With r2SCAN+U, we obtain for CsO₈S₂V in P-3, #147 (at 300 K) a cubic anharmonicity of the forces at classical thermal amplitudes as a percentage of the harmonic term of 14.